Computed values

Bi<sub>2</sub>O<sub>4</sub>Pd (I4cm) by r2SCAN → absorption of a small sphere in water (400 to 700 nm) 5.7 μm²/μm³, absorption of a small sphere in water (700 to 1350 nm) 2.5 μm²/μm³
Ir<sub>2</sub>MgRhSn<sub>2</sub>Y<sub>3</sub> (Amm2) by r2SCAN → absorption of a small sphere in water (400 to 700 nm) 15 μm²/μm³, absorption of a small sphere in water (700 to 1350 nm) 6.0 μm²/μm³
AgLiMg<sub>2</sub> (Fm-3m) by r2SCAN → absorption of a small sphere in water (400 to 700 nm) 23 μm²/μm³, absorption of a small sphere in water (700 to 1350 nm) 1.4 μm²/μm³
AuCa<sub>2</sub>Si<sub>3</sub>Zn<sub>4</sub> (P-4m2) by r2SCAN → absorption of a small sphere in water (400 to 700 nm) 11 μm²/μm³, absorption of a small sphere in water (700 to 1350 nm) 7.9 μm²/μm³
Ge<sub>2</sub>La<sub>6</sub>Se<sub>3</sub>Te (C2/m) by r2SCAN+rVV10 → absorption of a small sphere in water (400 to 700 nm) 15 μm²/μm³, absorption of a small sphere in water (700 to 1350 nm) 9.3 μm²/μm³
Ca2NiIrZn (Imm2) by r2SCAN → absorption of a small sphere in water (400 to 700 nm) 17 μm²/μm³, absorption of a small sphere in water (700 to 1350 nm) 6.3 μm²/μm³
Ni5AuZn4 (P4/mmm) by r2SCAN → absorption of a small sphere in water (400 to 700 nm) 26 μm²/μm³, absorption of a small sphere in water (700 to 1350 nm) 5.0 μm²/μm³
Al<sub>2</sub>MgSi<sub>2</sub> (P-3m1) by r2SCAN → absorption of a small sphere in water (400 to 700 nm) 3.2 μm²/μm³, absorption of a small sphere in water (700 to 1350 nm) 0.36 μm²/μm³
Mo<sub>3</sub>Ni (Cmmm) by r2SCAN → absorption of a small sphere in water (400 to 700 nm) 8.9 μm²/μm³, absorption of a small sphere in water (700 to 1350 nm) 3.4 μm²/μm³
B<sub>10</sub>NiSr<sub>2</sub> (Pbam) by r2SCAN → absorption of a small sphere in water (400 to 700 nm) 17 μm²/μm³, absorption of a small sphere in water (700 to 1350 nm) 2.7 μm²/μm³
AgIr<sub>2</sub>Sc<sub>3</sub> (P4/mmm) by r2SCAN → absorption of a small sphere in water (400 to 700 nm) 22 μm²/μm³, absorption of a small sphere in water (700 to 1350 nm) 5.0 μm²/μm³
Ti4ZnGeN2 (P-6m2) by r2SCAN → absorption of a small sphere in water (400 to 700 nm) 17 μm²/μm³, absorption of a small sphere in water (700 to 1350 nm) 5.1 μm²/μm³
hexagonal InNi<sub>2</sub> by r2SCAN → absorption of a small sphere in water (400 to 700 nm) 23 μm²/μm³, absorption of a small sphere in water (700 to 1350 nm) 6.3 μm²/μm³
Rh3AuZn4 (Pmmm) by r2SCAN → absorption of a small sphere in water (400 to 700 nm) 17 μm²/μm³, absorption of a small sphere in water (700 to 1350 nm) 6.0 μm²/μm³
Ge<sub>4</sub>Ir<sub>3</sub>Pt (Pm) by r2SCAN → absorption of a small sphere in water (400 to 700 nm) 9.7 μm²/μm³, absorption of a small sphere in water (700 to 1350 nm) 5.1 μm²/μm³
AlRu<sub>2</sub>Si (P4/mmm) by r2SCAN → absorption of a small sphere in water (400 to 700 nm) 11 μm²/μm³, absorption of a small sphere in water (700 to 1350 nm) 17 μm²/μm³